| Compound | Space group | Theory | Remark | Total spin moment [μB/formula unit] |
|---|---|---|---|---|
| BaMg2NiIn | P4/mmm | r2SCAN | - | 0.89 |
| K2CoAlF7 | Imma | r2SCAN | - | 0.00 |
| K3TlPt2Te4 | C2 | r2SCAN+rVV10 | - | 0.00 |
| ScZr<sub>3</sub>C<sub>3</sub>Br<sub>2</sub> | P2/c, No. 13 | r2SCAN | - | 0.00 |
| Ta<sub>2</sub>Ir<sub>2</sub>GaAs | I-42d, No. 122 | HSE06 | - | 0.00 |
| MgMn<sub>2</sub>Te<sub>3</sub> | P4/nmm, No. 129 | r2SCAN+rVV10 | - | 0.00 |
| Tm5Y11O24 | P1 | r2SCAN | 4f moments left out | 0.00 |
| Ba4GaFeSe2 | Pm | SOGGA | another spin order may be lower | 2.04 |
| BaSrV3O9 | Cc | PBE+U | another spin order may be lower | 0.99 |
| YTi2Si2 | P-3m1 | PBEsol | another spin order may be lower | 1.64 |
| MnNiP | Pnma, No. 62 | r2SCAN+rVV10 | - | 0.00 |
| Ni<sub>5</sub>Ag<sub>4</sub> | I4/mmm, No. 139 | WC | another spin order may be lower | 2.20 |
| ThSe | Pm-3m | r2SCAN | - | 0.00 |
| C14 ScFe<sub>2</sub> | P6<sub>3</sub>/mmc, No. 194 | r2SCAN0 | - | 4.05 |
| K<sub>6</sub>NaMg<sub>7</sub>H<sub>8</sub>F<sub>13</sub> | Pmm2, No. 25 | r2SCAN | - | 0.00 |
| K<sub>2</sub>SnF<sub>6</sub> | P-3m1, No. 164 | r2SCAN | - | 0.00 |
| TlGeSbO<sub>6</sub> | P312, No. 149 | r2SCAN | - | 0.00 |
| Ba<sub>2</sub>MnO<sub>3</sub> | C2/c, No. 15 | HSE03 | not the ground state | 5.00 |
| Zr<sub>23</sub>RuN<sub>12</sub> | Pmm2, No. 25 | r2SCAN | - | 0.00 |
| Ba<sub>2</sub>ZnO<sub>3</sub> | Immm, No. 71 | r2SCAN+rVV10 | - | 0.00 |
| Li<sub>3</sub>CeSb<sub>2</sub> | P-3m1, No. 164 | HSE06 | other calculations of this phase find no net moment | 1.00 |
| ReCl<sub>6</sub> | P-31m, No. 162 | r2SCAN | another spin order may be lower | 1.00 |
| Sr<sub>2</sub>Cu(HSeO<sub>3</sub>)<sub>2</sub>(SeO<sub>3</sub>)<sub>2</sub> | P-1, No. 2 | r2SCAN | - | 0.00 |
| RbLaSiO<sub>4</sub> | P2<sub>1</sub>2<sub>1</sub>2<sub>1</sub>, No. 19 | r2SCAN | - | 0.00 |
| RbCuMnF<sub>6</sub> | C2/c, No. 15 | r2SCAN+rVV10 | - | 0.00 |
| KCu<sub>2</sub>S<sub>2</sub> | P4<sub>2</sub>/m, No. 84 | r2SCAN+rVV10 | - | 0.00 |
| MnPd2Sn | Fm-3m | optPBE-vdW | - | 4.15 |
| rock-salt CaO | Fm-3m | r2SCAN+rVV10 | - | 0.00 |
| NbVRh<sub>2</sub>Pt<sub>2</sub>Zn<sub>2</sub> | C222, No. 21 | WC | another spin order may be lower | 0.56 |
| Ba<sub>4</sub>Pd<sub>2</sub>HfO<sub>8</sub> | I-4m2, No. 119 | HSE06 | - | 0.00 |
| TaCo<sub>2</sub> | Fd-3m, No. 227 | PBEsol+SOC | - | 0.54 |
| Be<sub>3</sub>Sb<sub>2</sub>P<sub>4</sub> | R-3m, No. 166 | r2SCAN+rVV10 | - | 0.00 |